Computed values

Calculations on a neutral vacant B site in HgB2C8N8 (P-3m1, #164) (38-atom supercell) with rVV10 yield a cell spin magnetic moment of 1 Bohr magnetons and a largest atomic spin magnetic moment of 0.509 Bohr magnetons.
With r2SCANh, we obtain for MoW7Ca7RaO32 (P1, #1) a calculated VBM–CBM gap of 4.98 eV.
With r2SCAN, we obtain for SnInY4O (Cmcm, #63) a Fermi-level DOS projected onto Y 4d orbitals (per eV per Y atom) of 0.93, a Fermi-level DOS projected onto In 5s orbitals (per eV per In atom) of 0.009, a Fermi-level DOS projected onto In 5p orbitals (per eV per In atom) of 0.16, a Fermi-level DOS projected onto Sn 5s orbitals (per eV per Sn atom) of 0.005, a Fermi-level DOS projected onto Sn 5p orbitals (per eV per Sn atom) of 0.075 and a Fermi-level DOS projected onto O 2p orbitals (per eV per O atom) of 0.036.
With r2SCAN+rVV10 with HSE06 band edges, we obtain for Fddd RuAl2(001) on a Fm-3m CaO(100) substrate a band offset VBM(RuAl2) − VBM(CaO) of 3.50 eV and a band offset CBM(RuAl2) − CBM(CaO) of -1.22 eV.
Calculations on BiZr2Sc2Sb (I4mm, #107) with r2SCAN yield a Fermi-level DOS projected onto Sc 3d orbitals (per eV per Sc atom) of 1.47, a Fermi-level DOS projected onto Zr 4d orbitals (per eV per Zr atom) of 1.21, a Fermi-level DOS projected onto Bi 6s orbitals (per eV per Bi atom) of 0.010, a Fermi-level DOS projected onto Bi 6p orbitals (per eV per Bi atom) of 0.091, a Fermi-level DOS projected onto Sb 5s orbitals (per eV per Sb atom) of 0.011 and a Fermi-level DOS projected onto Sb 5p orbitals (per eV per Sb atom) of 0.098.
Calculations on the magnesium gallium selenide(101) surface (I-4, #82) with r2SCAN+rVV10 yield a surface formation energy of 0.63 J m⁻².
With r2SCAN+rVV10, we obtain for In3Na7Se8 (P-1, #2) an elastic constant C24 of -0.3 GPa, an elastic constant C25 of -2.2 GPa, an elastic constant C26 of -2.3 GPa, an elastic constant C34 of -2.8 GPa, an elastic constant C35 of -1.0 GPa and an elastic constant C36 of -1.3 GPa.
With r2SCAN, we obtain for Ga7Co2Sc3 (P2/m, #10) a Fermi-level DOS projected onto Sc 3d orbitals (per eV per Sc atom) of 0.63, a Fermi-level DOS projected onto Co 3d orbitals (per eV per Co atom) of 0.84, a Fermi-level DOS projected onto Ga 4s orbitals (per eV per Ga atom) of 0.019 and a Fermi-level DOS projected onto Ga 4p orbitals (per eV per Ga atom) of 0.23.